ZnPdPr (P-62m) | DFT (r2SCAN) | lightness (L*): 79 | CIELAB a* (+ red, − green): -2 | CIELAB b*: 8 | C*: 8